Computed values

Compound; Symmetry; System; Method; Remark; Result
PuBiTl2S4; P2/m, no. 10; -; r2SCAN+rVV10 shifted to the HSE06 gap; -; "computed onset above band gap 0.34 eV; onset of direct absorption at 10 per μm 2.87 eV; direct absorption at 589 nm 1.1 per μm; efficiency of an ideal solar cell 0.5 μm thick by direct absorption 19.7 %"
LiPTeO5; P-1, no. 2; -; r²SCAN; -; distance to the next valence band 0.35 eV
orthorhombic germanium monosulfide (100) covered by cubic lanthanum phosphide (100); -; -; r2SCAN+rVV10 with HSE06 band edges; -; "valence offset (film less substrate) 0.117 eV; conduction offset (film less substrate) -1.50 eV"
V12PtGe3; Pmmm; -; r²SCAN; -; "plasma frequency 2.13 eV; rms Fermi velocity 1.49 ×10⁵ m/s; resistivity times mean free path 17.8 ×10⁻¹⁶ Ω m²; lowest plasma frequency 1.93 eV; highest plasma frequency 2.23 eV; resistivity times mean free path along best axis 15.8 ×10⁻¹⁶ Ω m²"
Sn2Ga3RuY3; P-62m, no. 189; -; r²SCAN; -; "field gradient Vzz (Ga) -12.0 ×10²¹ V/m²; field gradient's asymmetry (Ga) 0.04; quadrupole coupling size (Ga) 49.6 MHz; highest NQR line (Ga) 24.8 MHz; field gradient Vzz (Sn) -15.2 ×10²¹ V/m²; field gradient's asymmetry (Sn) 0.00"
Sr3MgAl; Cmcm; -; r²SCAN; -; "elastic constant (C44) 17.6 GPa; elastic constant (C55) 11.1 GPa; elastic constant (C66) 18.6 GPa"
barylite-1O (Be2BaSi2O7); -; potassium at the barium position; r2SCAN with HSE06 band edges; further charges may be stable; emission width at 300 K (electron capture at charge 0) 0.85 eV
Rh3Ti2; -; (001)-oriented film, about 8 Å thick; PBEsol; -; density of states within about 0.2 eV of the Fermi level 0.999 states/eV per atom
YbPd(CO3)2; P-1; -; r²SCAN; -; "mean Bader basin volume (Yb) 13.4 Å³; mean Bader basin volume (Pd) 18.8 Å³; mean Bader basin volume (C) 3.1 Å³; mean Bader basin volume (O) 13.7 Å³"
hexagonal manganese arsenide (10-10) on tetragonal TiAlN2(001) [rock salt (100)]; -; -; r2SCAN+rVV10; -; "work of separation 1.52 J/m²; shortest distance across 2.53 Å; contact potential 3.18 eV"
CaY2As2; P4/mbm; -; r²SCAN; -; "colour CIELAB (L*) 68; colour CIELAB (a*) -2; colour CIELAB (b*) 8; colour CIELAB (C*) 8"
Zn2HgTe3; Cc, no. 9; -; r²SCAN; -; electron effective mass 0.07 electron masses
GaV4C2P; P-6m2, no. 187; -; PET-OMAD-S (machine-learned potential); -; lowest optical phonon at the zone centre (negative if imaginary) 115.0 cm⁻¹
CrRu5Ga4; P4/mmm; -; r2SCAN + SOC; -; "magnetic anisotropy constant 0.65 MJ/m³; magnetic anisotropy energy 0.54 meV per magnetic atom"
YGdAs2; R-3m, no. 166; -; r2SCAN+rVV10; -; "site moments (Gd) 7.02 μB; site moments (As) -0.05 μB"
bct protactinium(110) on top of hexagonal cadmium sulfide (0001)A; -; -; r2SCAN+rVV10 with HSE06 band edges; this method failed a lab check: a barrier's change between two metals on one substrate; "electron barrier 0.32 eV; hole barrier 1.87 eV"
Ga2Ag2Te3Se; C2, no. 5; -; r²SCAN; -; "refractive indices for light polarised (along b) 3.062; refractive indices for light polarised (at θ = 23° from z and φ = 180° from x) 3.069; refractive indices for light polarised (at θ = 67° from z and φ = 0° from x) 3.082"
cadmium sulphide; R3m, no. 160; p-type conduction; r2SCAN + SOC; -; "highest power factor over relaxation time (300 K) 12 ×10¹⁰ W/(m K² s); highest power factor over relaxation time (600 K) 32 ×10¹⁰ W/(m K² s); highest power factor over relaxation time (900 K) 53 ×10¹⁰ W/(m K² s)"
CdAs2S4; R-3m; -; PET-MAD-S 1.6+D3(BJ) (machine-learned potential); -; formation energy -0.33 eV per atom
SnMnF4; C2/c, no. 15; -; r2SCAN+U; -; elastic constant (C46) 2.5 GPa
GaCoLa3; C2/m, no. 12; -; r²SCAN; -; "interband ε2 (3 eV) 15; interband ε2 (5 eV) 6.6"
wolframite-type gallium tantalate; P2/c, no. 13; -; r²SCAN; -; "rms displacement along one axis at 0 K (Ga) 0.036 Å; rms displacement along one axis at 0 K (Ta) 0.026 Å; rms displacement along one axis at 0 K (O) 0.051 Å"
TbNiAl4; Cmcm; -; r²SCAN; -; formation energy -0.59 eV per atom
Ag4Ca7Sr3; C2/m, no. 12; -; r²SCAN; -; computed band gap 0.00 eV
CaSrF5; P4/mmm, no. 123; -; r²SCAN; -; "nearest neighbours (Ca–F) 2.37 Å; nearest neighbours (F–F) 2.57 Å; nearest neighbours (Sr–F) 2.57 Å"
CsCl-type indium monotelluride; -; at 1.5 GPa; HSE06; -; "density of states within about 0.2 eV of the Fermi level 0.422 states/eV per atom; mean Fermi velocity 9.712 10⁵ m/s"
Al2CuBa2; R-3m, no. 166; -; MACE-MPA-0 (machine-learned potential); -; "elastic constant C44 0.69 GPa; Poisson's ratio (Hill average) 0.276"
Ba2LaBiO6; P21/c; -; HSE06; -; volume 16.9 Å³ per atom
rhombohedral perovskite cesium germanium triiodide; -; -; r2SCAN+rVV10 and r2SCAN; -; mean longitudinal polar phonon 16 meV
KPb2(CO3)2F; P63/mmc; -; r2SCAN+rVV10 shifted to the HSE06 gap; -; "refractive index at long wavelengths 1.89; electronic permittivity 3.56; refractive index at 589 nm 1.93; birefringence at long wavelengths 0.204; birefringence at 589 nm 0.221; Abbe number 32"
C20H20N2O8Zn; P-1, no. 2; -; r2SCAN+rVV10; -; "hole density of states mass 12 m_e; effective density of valence states at 300 K 1e+21 per cm³; distance to the next valence band 0.82 eV"
rhombohedral Bi3Se4(0001) on cubic tantalum nitride (100); -; -; r2SCAN+rVV10; -; "work of separation 1.81 J/m²; shortest distance across 2.65 Å; contact potential 1.59 eV"